{"formula": "Tc₃Ru", "sg": "No. 221", "xc": "r2SCAN+DMFT at 600 K with a fixed double counting, paramagnetic, with an assumed rate for phonons", "remark": "with mostly assumed scattering", "ρ_DMFT(600 K) [μΩ·cm]": 9.00, "S (DMFT, 600 K) [μV/K]": -3.8}